First-principles data

compound  symmetry  method  result
triclinic Ag₄Al₃  #2  DFT (r2SCAN)  electrons per atom (filled shells, Ag 4d) 9.8; band centre from the Fermi level (filled shells, Ag 4d) -5.77 eV; electrons per atom (filled shells, Al 3p) 2.5; band centre from the Fermi level (filled shells, Al 3p) -4.04 eV
trigonal CaGe₂LaMg₂  #164  DFT (r2SCAN)  electrons per atom (filled shells, Ge 4p) 4.0; band centre from the Fermi level (filled shells, Ge 4p) -2.46 eV
orthorhombic B₆OsYb₂  #55  DFT (r2SCAN)  electrons per atom (filled shells, B 2p) 2.4; band centre from the Fermi level (filled shells, B 2p) -4.08 eV
tetragonal AlCuVZn  #99  DFT (r2SCAN)  electrons per atom (filled shells, V 3d) 4.1; band centre from the Fermi level (filled shells, V 3d) -1.81 eV; electrons per atom (filled shells, Cu 3d) 9.8; band centre from the Fermi level (filled shells, Cu 3d) -3.87 eV; electrons per atom (filled shells, Zn 3d) 10; band centre from the Fermi level (filled shells, Zn 3d) -7.68 eV